Simulation summary

According to Boltzmann equation in r²SCAN, Zn3BeS4 (P-43m) (temperature: 300) has a Tr(κL)/3 (r2SCAN, T = 300 K) of 18.0 W/(m·K), a smallest eigenvalue of the κL tensor at 300 K (r2SCAN-BTE) of 18.03 W/(m·K), a r2SCAN Boltzmann-transport lattice thermal conductivity anisotropy (highest/lowest direction) at 300 K of 1.00, a mean relative phonon linewidth at 300 K (BTE, r2SCAN) of 0.83 % and an off-diagonal fraction κOD/κL at 300 K (BTE, r2SCAN) of 1.03 %.
According to Boltzmann equation in r²SCAN, HfSnO4 (P2/c) (temperature: 300) has a Tr(κL)/3 (r2SCAN, T = 300 K) of 15.8 W/(m·K), a smallest eigenvalue of the κL tensor at 300 K (r2SCAN-BTE) of 12.79 W/(m·K), a r2SCAN Boltzmann-transport lattice thermal conductivity anisotropy (highest/lowest direction) at 300 K of 1.42, a mean relative phonon linewidth at 300 K (BTE, r2SCAN) of 1.08 % and an off-diagonal fraction κOD/κL at 300 K (BTE, r2SCAN) of 1.94 %.
According to Boltzmann equation in r²SCAN, 2H-copper aluminum oxide (P63/mmc) (temperature: 300) has a Tr(κL)/3 (r2SCAN, T = 300 K) of 63.7 W/(m·K), a smallest eigenvalue of the κL tensor at 300 K (r2SCAN-BTE) of 55.66 W/(m·K), a r2SCAN Boltzmann-transport lattice thermal conductivity anisotropy (highest/lowest direction) at 300 K of 1.43, a mean relative phonon linewidth at 300 K (BTE, r2SCAN) of 1.32 % and an off-diagonal fraction κOD/κL at 300 K (BTE, r2SCAN) of 0.34 %. As measured, CuAlO2 (delafossite, R-3m) has a thermal conductivity of 3.5 W/(m K) (298 K).
According to Boltzmann equation in r²SCAN, aluminum orthoborate (AlBO3) (C2/c) (temperature: 300) has a Tr(κL)/3 (r2SCAN, T = 300 K) of 33.2 W/(m·K), a smallest eigenvalue of the κL tensor at 300 K (r2SCAN-BTE) of 27.37 W/(m·K), a r2SCAN Boltzmann-transport lattice thermal conductivity anisotropy (highest/lowest direction) at 300 K of 1.59, a mean relative phonon linewidth at 300 K (BTE, r2SCAN) of 0.60 % and an off-diagonal fraction κOD/κL at 300 K (BTE, r2SCAN) of 2.00 %.